When Y5AsS4 (Immm) is calculated with r²SCAN, the net moment is 0.00 μB/formula unit.
We ran GGA-PBE on CrLiSe2 (Fd-3m) and found that its total magnetic moment per formula unit is 3.0 μB.